Computed values

At the DFT (LDA) level, ordered PbTe<sub>0.5</sub>S<sub>0.5</sub> (space group P4/mmm) shows a unit cell volume (4 atoms) of 115.4 Å³.

At the MACE-MPA-0 (machine-learned potential) level, Fe2CoNi (space group Pmma) shows a unit cell volume (8 atoms) of 92.02 Å³.

According to PET-OMat-S (machine-learned potential), B4 Mn2 Mo1 (space group Immm) has a unit cell volume of 119.3 Å³ and a number of formula units Z of 2.

According to r2SCAN+SOC, Au1 Ba1 Pd2 (space group R-3m) has a unit cell volume (hexagonal axes) of 295.6 Å³ and a number of atoms in the cell of 12.

At the hybrid DFT (HSE06) level, Mg2 P2 Se6 (space group R-3) shows a unit cell volume (hexagonal axes) of 807.9 Å³ and a number of formula units Z of 3.

At the LAK level, CaSbNO2 (space group I4/mcm) shows a unit cell volume of 245.3 Å³ and a number of formula units Z of 4.

At the PET-MAD-S 1.6 (machine-learned potential) level, As1 Nb1 P1 (space group Cm) shows a unit cell volume of 413.5 Å³, a number of formula units Z of 8 and a volume per atom of 17.23 Å³.

At the DFT (r2SCAN) level, O4 Pd3 Tl1 (space group Fm-3m) shows a unit cell volume of 890.2 Å³ and a number of atoms in the cell of 64.

At the DFT-PBE level, pyrite-type NiS2 (space group Pa-3) shows a unit cell volume (Z = 4) of 177.6 Å³.

According to DFT (r2SCAN), Mg5 S4 Te1 (space group I-4) has a unit cell volume of 489.0 Å³ and a number of formula units Z of 2.

At the GFN1-xTB (tight binding) level, zinc-blende GaP shows a unit cell volume of 180.2 Å³, a number of formula units Z of 4 and a volume per atom of 22.53 Å³.

According to CHGNet 0.3.0 (machine-learned potential), Fe3 Se4 (space group C2/m) has a unit cell volume (Z = 2) of 232.3 Å³.

At the DFT-PBE level, hcp Ni shows a unit cell volume of 21.81 Å³, a number of atoms in the cell of 2 and a volume per atom of 10.90 Å³.

At the DFT-PBEsol level, Ge1 Si2 (space group P2<sub>1</sub>/m) shows a unit cell volume of 250.2 Å³, a number of atoms in the cell of 12 and a volume per atom of 20.85 Å³.

At the DFT (r2SCAN) level, Hf3 N8 Sc5 (space group R-3m) shows a unit cell volume (hexagonal axes) of 548.6 Å³ and a number of formula units Z of 3.

According to r2SCAN+rVV10, Cs2InBSe6 (space group P1) has a unit cell volume of 315.4 Å³ and a number of formula units Z of 1.

According to PBE0, C15 Laves phase CeIr<sub>2</sub> has a unit cell volume of 445.2 Å³ and a number of atoms in the cell of 24.

According to r2SCAN+D3(BJ), Pt2 S1 Se5 Ti1 (space group P3m1) has a unit cell volume of 191.1 Å³, a number of formula units Z of 1 and a volume per atom of 21.24 Å³.

According to optB88-vdW, Cu3VSSe3 (space group R3m) has a unit cell volume (hexagonal axes) of 518.7 Å³, a number of atoms in the cell of 24 and a volume per atom of 21.61 Å³.

According to DFT (r2SCAN), Al1 Au4 Ca2 Zn3 (space group P-4m2) has a unit cell volume (10 atoms) of 201.0 Å³.

At the hybrid DFT (HSE06) level, ordered GaAlTe<sub>2.5</sub>Se<sub>0.5</sub> (space group P1) shows a unit cell volume (10 atoms) of 316.1 Å³.

According to DFT (r2SCAN), B2 Co2 Lu1 (space group I4/mmm) has a unit cell volume of 110.3 Å³, a number of formula units Z of 2 and a volume per atom of 11.03 Å³.

At the SevenNet-0 (machine-learned potential) level, F4 Pb1 Zn1 (space group Cmmm) shows a unit cell volume (Z = 2) of 196.0 Å³.

At the PET-MAD-S 1.6 (machine-learned potential) level, Au5 Sb1 Zr1 (space group P4/mmm) shows a unit cell volume of 145.2 Å³, a number of atoms in the cell of 7 and a volume per atom of 20.74 Å³.

According to DFT (r2SCAN), Cd1 In1 Sc2 (space group Fm-3m) has a unit cell volume of 352.7 Å³ and a number of formula units Z of 4.

At the PET-OMat-S (machine-learned potential) level, InGa4As3P2 (space group R3m) shows a unit cell volume (hexagonal axes, 30 atoms) of 711.3 Å³ and a volume per atom of 23.71 Å³.

According to SevenNet-l3i5 (machine-learned potential), ZrW3Si8 (space group Cm) (remark: doubtful: it relaxed to a cell whose proportions differ from the given one's by over 8%) has a unit cell volume of 353.4 Å³, a number of atoms in the cell of 24 and a volume per atom of 14.73 Å³.

According to rev-vdW-DF2, H1 Na2 Sb1 Sr1 (space group P4/mmm) has a unit cell volume of 118.4 Å³ and a number of atoms in the cell of 5.

At the DFT (r2SCAN) level, Nb3 O6 Y1 (space group P6<sub>3</sub>/mcm) shows a unit cell volume (20 atoms) of 255.2 Å³.

According to DFT-PBEsol, B1 C1 In1 (space group P-6m2) has a unit cell volume (Z = 1) of 35.79 Å³.

According to r2SCAN+rVV10, C1 N2 Nb1 Ta2 (space group Ama2) has a unit cell volume (Z = 4) of 278.4 Å³.

At the r2SCAN+U+rVV10 level, Cl7 Se1 Ti3 (space group P3) shows a unit cell volume of 260.5 Å³, a number of formula units Z of 1 and a volume per atom of 23.68 Å³.